When Ca2LaRuO6 (Pc, no. 7) is calculated with r2SCAN and HSE06, the highest electromechanical coupling k² in the thickness-shear mode is 0.8 %, the largest effective transverse piezoelectric coefficient of a clamped film is 0.55 C m⁻² and the maximum energy harvesting figure of merit is 1.5 GPa.
We ran r2SCAN+rVV10 and r2SCAN on In2S5 (Cc, no. 9) and found that its highest electromechanical coupling k² in the thickness-shear mode is 38.8 %, its largest effective transverse piezoelectric coefficient of a clamped film is 2.23 C m⁻² and its maximum energy harvesting figure of merit is 11.6 GPa.
When Y4O4S3 (Amm2) is calculated with r2SCAN meta-GGA, the highest electromechanical coupling k² in the thickness-shear mode is 2.0 %, the largest effective transverse piezoelectric coefficient of a clamped film is 0.43 C m⁻² and the maximum energy harvesting figure of merit is 1.1 GPa.
We ran r2SCAN meta-GGA on ZnBeGe2N4 (I-4, no. 82) and found that its highest electromechanical coupling k² in the thickness-shear mode is 0.2 %, its largest effective transverse piezoelectric coefficient of a clamped film is 0.19 C m⁻² and its maximum energy harvesting figure of merit is 0.4 GPa.
When C2H6KN4O4P (Fdd2) is calculated with r2SCAN+rVV10 and r2SCAN, the highest electromechanical coupling k² in the thickness-shear mode is 1.3 %, the largest effective transverse piezoelectric coefficient of a clamped film is 0.08 C m⁻² and the maximum energy harvesting figure of merit is 0.16 GPa.
When GdTa7O19 (P-6c2) is calculated with r2SCAN and HSE06, the highest electromechanical coupling k² in the thickness-shear mode is 0.1 %, the largest effective transverse piezoelectric coefficient of a clamped film is 0.11 C m⁻² and the maximum energy harvesting figure of merit is 0 GPa.
When K2NiF4-type SrLaCoO4 (I4mm, no. 107) is calculated with r2SCAN+U, the highest electromechanical coupling k² in the thickness-shear mode is 2.1 %, the largest effective transverse piezoelectric coefficient of a clamped film is 0.66 C m⁻² and the maximum energy harvesting figure of merit is 3.1 GPa.
When LuY15O24 (C2, no. 5) is calculated with r2SCAN meta-GGA, the highest electromechanical coupling k² in the thickness-shear mode is 0.0 %, the largest effective transverse piezoelectric coefficient of a clamped film is 0.02 C m⁻² and the maximum energy harvesting figure of merit is 0 GPa.
When YScO2(O2) (Cm) is calculated with r2SCAN meta-GGA, the highest electromechanical coupling k² in the thickness-shear mode is 4.2 %, the largest effective transverse piezoelectric coefficient of a clamped film is 0.85 C m⁻² and the maximum energy harvesting figure of merit is 6.0 GPa.
When YAlSe3 (Pm, no. 6) is calculated with r2SCAN+rVV10 and r2SCAN, the highest electromechanical coupling k² in the thickness-shear mode is 5.0 %, the largest effective transverse piezoelectric coefficient of a clamped film is 0.68 C m⁻² and the maximum energy harvesting figure of merit is 4.0 GPa.
We ran r2SCAN+rVV10 and r2SCAN on GeSbF5 (P1) and found that its highest electromechanical coupling k² in the thickness-shear mode is 35.0 %, its largest effective transverse piezoelectric coefficient of a clamped film is 0.72 C m⁻² and its maximum energy harvesting figure of merit is 3.2 GPa.
We ran r2SCAN+rVV10 and r2SCAN on CuAlCl4 (Pna21) and found that its highest electromechanical coupling k² in the thickness-shear mode is 3.8 %, its largest effective transverse piezoelectric coefficient of a clamped film is 0.16 C m⁻² and its maximum energy harvesting figure of merit is 0.63 GPa.
When wurtzite BeTe is calculated with r2SCAN meta-GGA, the highest electromechanical coupling k² in the thickness-shear mode is 1.0 %, the largest effective transverse piezoelectric coefficient of a clamped film is 0.21 C m⁻² and the maximum energy harvesting figure of merit is 0.6 GPa.
We ran r2SCAN+rVV10 and r2SCAN on γ-In2Se3 and found that its highest electromechanical coupling k² in the thickness-shear mode is 0.4 %, its largest effective transverse piezoelectric coefficient of a clamped film is 0.13 C m⁻² and its maximum energy harvesting figure of merit is 0.1 GPa.
We ran r2SCAN+rVV10 and r2SCAN on W2SeS3 (P-6m2) and found that its highest electromechanical coupling k² in the thickness-shear mode is 0.0 %, its largest effective transverse piezoelectric coefficient of a clamped film is 0.00 C m⁻² and its maximum energy harvesting figure of merit is 0 GPa.
When ZnSe (R3m, no. 160) is calculated with r2SCAN meta-GGA, the highest electromechanical coupling k² in the thickness-shear mode is 0.0 %, the largest effective transverse piezoelectric coefficient of a clamped film is 0.05 C m⁻² and the maximum energy harvesting figure of merit is 0.03 GPa.
We ran r2SCAN meta-GGA on KZn2(BO3)Br2 (R32, no. 155) and found that its highest electromechanical coupling k² in the thickness-shear mode is 1.4 %, its largest effective transverse piezoelectric coefficient of a clamped film is 0.17 C m⁻² and its maximum energy harvesting figure of merit is 0.74 GPa.
When SrCa(CO3)2 (Pmc21) is calculated with r2SCAN meta-GGA, the highest electromechanical coupling k² in the thickness-shear mode is 1.9 %, the largest effective transverse piezoelectric coefficient of a clamped film is 0.34 C m⁻² and the maximum energy harvesting figure of merit is 2.0 GPa.
We ran r2SCAN meta-GGA on zinc-blende CuCl (F-43m, no. 216) and found that its highest electromechanical coupling k² in the thickness-shear mode is 21.2 %, its largest effective transverse piezoelectric coefficient of a clamped film is 0.62 C m⁻² and its maximum energy harvesting figure of merit is 5.9 GPa.
We ran r2SCAN meta-GGA on Sr2LaNbN4 (Pmn21, no. 31) and found that its highest electromechanical coupling k² in the thickness-shear mode is 36.6 %, its largest effective transverse piezoelectric coefficient of a clamped film is 2.28 C m⁻² and its maximum energy harvesting figure of merit is 27.1 GPa.
When Mg2NbVO6 (R3, no. 146) is calculated with r2SCAN+U and HSE06, the highest electromechanical coupling k² in the thickness-shear mode is 1.9 %, the largest effective transverse piezoelectric coefficient of a clamped film is 1.06 C m⁻² and the maximum energy harvesting figure of merit is 4.8 GPa.
When La3Mo2O10 (P1, no. 1) is calculated with r2SCAN+U and HSE06, the highest electromechanical coupling k² in the thickness-shear mode is 3.4 %, the largest effective transverse piezoelectric coefficient of a clamped film is 0.96 C m⁻² and the maximum energy harvesting figure of merit is 3.7 GPa.
We ran r2SCAN meta-GGA on La4O4SeS2 (Amm2, no. 38) and found that its highest electromechanical coupling k² in the thickness-shear mode is 15.3 %, its largest effective transverse piezoelectric coefficient of a clamped film is 1.06 C m⁻² and its maximum energy harvesting figure of merit is 5.9 GPa.
We ran r2SCAN meta-GGA on Y2Cu2O2TeSe (P4mm, no. 99) and found that its highest electromechanical coupling k² in the thickness-shear mode is 0.6 %, its largest effective transverse piezoelectric coefficient of a clamped film is 0.14 C m⁻² and its maximum energy harvesting figure of merit is 0.12 GPa.